{"compound": "Bi2Sb2Te3", "space_group": "R-3m", "method": "r2SCAN+rVV10, quasi-harmonic to first order, at constant pressure, with the electrons' part, if any", "r2SCAN isobaric heat capacity at 300 K [J/(mol K)]": 175.0}